First-principles data

Q: What does PET-MAD-S 1.6 (machine-learned potential) give for ordered Zn0.5Cd0.5Sc2Se4 [C2]?
A: The cell volume V is 810.5 Å³ and the number of atoms in the cell is 28.

Task: estimate the SevenNet-0 (machine-learned potential) result for HfNbW2Mo4 [P4/mmm].
Answer: unit cell volume (Z = 1) 134.4 Å³

Q: What does EAM (force field) give for WTi [I4_1/amd]?
A: The cell volume is 135.6 Å³, the number of formula units Z is 4 and the volume per atom is 16.94 Å³.

Task: estimate the HSE06 result for Cs3IO5 [Cmcm].
Answer: unit cell volume 820.4 Å³, number of formula units Z 4 and volume per atom 22.79 Å³